HSE gives Ir3Al3Si (R-3m) a DOS near E_F (about ±0.2 eV) of 0.356 states/eV per atom, a G_VRH of 86.06 GPa, a Young's modulus E in the Hill approximation of 228.2 GPa, an elastic tensor component C11 of 358.3 GPa, an elastic tensor component C12 of 176.2 GPa and an elastic tensor component C13 of 134.8 GPa.

HSE predicts that Ta3Ni (Cmmm) (at 8 GPa) has a DOS near E_F (about ±0.2 eV) of 0.758 states/eV per atom and a ⟨v_F⟩ of 4.346 10⁵ m/s.

HSE gives a slab model of the (010) surface of PtAg3 (slab thickness ca. 8 Å, Miller indices {110} in the underlying cubic lattice, Cd substitution at the outermost Ag positions) a DOS near E_F (about ±0.2 eV) of 0.314 states/eV per atom.

OFR2 gives W2N (P-31m) (on the lattice of Cr2N) a DOS near E_F (about ±0.2 eV) of 0.399 states/eV per atom.

GGA-PBEsol gives IrCuZnGa (I-4m2) a DOS near E_F (about ±0.2 eV) of 0.310 states/eV per atom and a ⟨v_F⟩ of 7.189 10⁵ m/s.

LAK gives dizirconium silicide (P-62m) a DOS near E_F (about ±0.2 eV) of 0.549 states/eV per atom.

GGA-PBEsol gives ZrVNb2N4 (P3m1) (at the lattice parameters of ZrTaNb2N4) a DOS near E_F (about ±0.2 eV) of 0.282 states/eV per atom.

r²SCAN+SOC predicts that TaZnAl (P4/nmm) (on the lattice of TaAuAl) has a DOS near E_F (about ±0.2 eV) of 0.455 states/eV per atom.

DFT-LDA predicts that VGa (Cmcm) has a DOS near E_F (about ±0.2 eV) of 0.584 states/eV per atom and a ⟨v_F⟩ of 2.966 10⁵ m/s.

r²SCAN gives Nb3Au (Pm-3n) (uniaxial [001] strain of -0.75%) a DOS near E_F (about ±0.2 eV) of 1.424 states/eV per atom, a strain energy of 0.982 meV/atom and a uniaxial stress (tension positive) of -2.280 GPa.

rev-vdW-DF2 predicts that VSiSe (P4/nmm) has a DOS near E_F (about ±0.2 eV) of 0.602 states/eV per atom.

PBEsol+SOC gives V5Pb (Cmmm) a DOS near E_F (about ±0.2 eV) of 0.922 states/eV per atom.